Computed values

| compound | symmetry | theory | result |
|---|---|---|---|
| LaAgBi2 | P4/nmm | PBEsol | cell volume V 217.4 Å³; number of formula units Z 2 |
| PdCu₂Zn₅ intermetallic | No. 139 | r²SCAN | unit cell volume (Z = 2) 210.7 Å³ |
| lithium thallium bismuth telluride Li₇TlBi₂Te | No. 107 | r²SCAN | cell volume V (22 atoms) 482.2 Å³ |
| scandium zirconium niobium carbide ScZr₂NbC₄ | No. 65 | r²SCAN | unit cell volume (16 atoms) 199.0 Å³ |
| AlNiTcCrV₂B₄ | No. 25 | r²SCAN | unit cell volume 96.20 Å³; number of atoms in the cell 10 |
| rubidium bismuth bromide RbBi₂Br₇ | No. 2 | r2SCAN+rVV10 | conventional cell volume 699.0 Å³; number of formula units Z 2 |
| D0c AlPt₃ | - | r²SCAN | unit cell volume 236.0 Å³; number of formula units Z 4 |
| magnesium titanium tin oxide Mg₂TiSnO₆ | No. 146 | PET-MAD-S 1.6 (machine-learned potential) | volume of the conventional unit cell (hexagonal axes) 322.9 Å³; number of formula units Z 3 |
| Na3SbS4 | I-43m | LDA | volume of the conventional unit cell (16 atoms) 342.3 Å³ |
| V4Mn3Ru | Pmmm | r²SCAN | conventional cell volume 107.4 Å³; number of formula units Z 1; volume per atom 13.42 Å³ |
| Sc₂RuAl intermetallic | No. 225 | PET-OMAD-S (machine-learned potential) | unit-cell volume (Z = 4) 275.1 Å³ |
| Y₆SiC₂Pb | No. 123 | PET-OMAD-S (machine-learned potential) | cell volume (Z = 1) 221.7 Å³; volume per atom 22.17 Å³ |
| indium tin selenide In₄SnSe₄ | No. 205 | HSE06+D3 | volume of the conventional unit cell (Z = 8) 1994 Å³; volume per atom 27.70 Å³ |
| Si3CGe2 | P-4m2 | r²SCAN | cell volume 204.7 Å³; number of atoms in the cell 12 |
| Sr2Fe(PO4)3 | C2/c | r2SCAN+U | volume of the unit cell 924.5 Å³; number of formula units Z 4 |
| PbPa2O7 | R-3m | r²SCAN | unit-cell volume (hexagonal axes, Z = 3) 399.9 Å³; volume per atom 13.33 Å³ |
| MgIn intermetallic | No. 123 | PBEsol | unit cell volume (Z = 1) 44.96 Å³ |
| Fe₆Pd₃PtNi₄ intermetallic | No. 1 | EAM (force field) | unit cell volume (14 atoms) 172.1 Å³; volume per atom 12.30 Å³ |
| NbCaNO₂ | No. 99 | SCAN+rVV10 | volume of the unit cell 67.24 Å³; number of atoms in the cell 5 |
| Rb2NaCaF6 | Fm-3m | AM05 | volume of the unit cell 720.8 Å³; number of formula units Z 4 |
| niobium oxide Nb₂O₅ | No. 59 | MACE-MPA-0+D3(BJ) (machine-learned potential) | unit cell volume 202.9 Å³; number of formula units Z 2; volume per atom 14.49 Å³ |
| barium iridium sulfide Ba₄IrS₆ | No. 167 | AM05 | conventional cell volume (hexagonal axes) 1757 Å³; number of formula units Z 6; volume per atom 26.62 Å³ |
| Ag₃In₃Bi₂ intermetallic | No. 6 | r²SCAN | unit cell volume 198.7 Å³; number of formula units Z 1; volume per atom 24.84 Å³ |
| Zr₂Mo₃Ir intermetallic | No. 166 | PBEsol | unit cell volume (hexagonal axes) 312.9 Å³; number of formula units Z 3; volume per atom 17.38 Å³ |
| SrLa | P-6m2 | PET-OMat-S (machine-learned potential) | unit cell volume (2 atoms) 88.82 Å³; volume per atom 44.41 Å³ |
| Nb₂IrZn intermetallic | No. 123 | MS2 | unit cell volume 62.77 Å³; number of formula units Z 1 |
| lanthanum aluminum chloride LaAlCl₆ | No. 225 | PBEsol | unit cell volume 1036 Å³; number of atoms in the cell 32 |
| Sc6Ag5AuAl6 | P3 | HSE06 | conventional cell volume (Z = 1) 336.1 Å³ |
| yttrium indium arsenide Y₂InAs | No. 141 | r²SCAN | unit-cell volume 438.7 Å³; number of atoms in the cell 16 |
| strontium vanadium oxide Sr₃V₄O₁₂ | No. 229 | r²SCAN | unit cell volume 433.2 Å³; number of formula units Z 2 |
| B2 AgMg | No. 221 | PBE+D3(BJ) | volume of the unit cell (2 atoms) 34.89 Å³ |
| magnesium nickel iodide MgNiI₄ | No. 10 | r2SCAN+U+rVV10 | unit cell volume 192.6 Å³; number of formula units Z 1 |